First-principles data

At the r2SCAN with HSE06 band edges level, Fe on Hf's site in Hf2N2S (space group P-3m1) (remark: further charges may be stable) shows an emission width at 300 K (electron capture at charge 0) of 0.50 eV.

According to r2SCAN, V5Re6Si (space group Cmmm) has a computed band gap of 0.00 eV.